{"compound": "cesium terbium sulfide (CsTbS₂)", "space_group": "P6₃/mmc, #194", "method": "r2SCAN+rVV10 and r2SCAN", "Fröhlich α (electrons)": 1.84, "stabilisation energy of the electron polaron [meV]": 63, "electron effective mass including polaronic renormalisation [m_0]": 0.72}